Calculated properties

Ni2PbO3 in Cmmm, #65 | r2SCAN | unit-cell volume: 161.8 Å³ | number of atoms in the cell: 12 | volume per atom: 13.48 Å³
In2Pd8S in P4/mmm, #123 | r2SCAN | unit-cell volume: 174.1 Å³ | number of atoms in the cell: 11
ZnGeN2 in R3m, #160 | PET-OMAD-S+D3(BJ) (machine-learned potential) | unit-cell volume (hexagonal axes): 135.3 Å³ | number of atoms in the cell: 12 | volume per atom: 11.27 Å³
Ca3P2 in Ia-3, #206 | r2SCAN | unit-cell volume (Z = 16): 2408 Å³
In3Al2P4Sb in Cm | PET-OMAD-S (machine-learned potential) | unit-cell volume: 497.9 Å³ | number of formula units Z: 2 | volume per atom: 24.89 Å³
In2TlH3F6 in C2/m, #12 | PBEsol | unit-cell volume (Z = 2): 451.5 Å³
PuBaO3 in Pm-3m, #221 | OFR2 | unit-cell volume (Z = 1): 82.73 Å³
chalcopyrite GaCuTe2 | PBEsol+U | unit-cell volume (16 atoms): 429.3 Å³ | volume per atom: 26.83 Å³
Au2RhSr8 in C2/m, #12 | r2SCAN | unit-cell volume: 907.3 Å³ | number of formula units Z: 2
Ga2GeO5 in Pnnm, #58 | r2SCAN+rVV10 | unit-cell volume (32 atoms): 389.8 Å³
AlCuSiSe4 in I-4, #82 | r2SCAN+rVV10 | unit-cell volume: 319.2 Å³ | number of formula units Z: 2
FeRb4Ge2O7 in P-1, #2 | PBE+U | unit-cell volume: 295.3 Å³ | number of atoms in the cell: 14
BaGe2 in P6/mmm, #191 | PBEsol | unit-cell volume (Z = 1): 82.26 Å³ | volume per atom: 27.42 Å³
Hf5SiN8 in R-3m, #166 | PET-OMAD-S (machine-learned potential) | unit-cell volume (hexagonal axes, Z = 3): 512.2 Å³ | volume per atom: 12.19 Å³
Pt3CdO6 in Cmmm, #65 | r2SCAN | unit-cell volume (Z = 2): 234.8 Å³
NiAs-type CuSn | PBEsol | unit-cell volume (4 atoms): 73.17 Å³ | volume per atom: 18.29 Å³
Sr6S5Se in C2/m, #12 | PBEsol | unit-cell volume (Z = 2): 652.5 Å³
BiNa2SbO4 in C2, #5 | MACE-MPA-0 (machine-learned potential) | unit-cell volume (Z = 2): 257.6 Å³
half-Heusler PtYSb | r2SCAN+rVV10 | unit-cell volume (12 atoms): 282.6 Å³
Cu3GaO6 in C2/m | r2SCAN | unit-cell volume (Z = 2): 202.0 Å³
Rb3OI in P6_3/mmc, #194 | HSE06 | unit-cell volume (Z = 2): 382.4 Å³ | volume per atom: 38.24 Å³
Sn4SI6 in C2/m, #12 | r2SCAN+rVV10 | unit-cell volume (Z = 4): 1576 Å³
Nb3W5 in Im-3m | r2SCAN | unit-cell volume: 264.8 Å³ | number of atoms in the cell: 16 | volume per atom: 16.55 Å³
Pd2Mo in Cmcm, #63 | EAM (force field) | unit-cell volume (12 atoms): 191.0 Å³